DFT results

r2SCAN run on Y6C3Te [P21/m] finished: cell volume V (Z = 2) = 442.4 Å³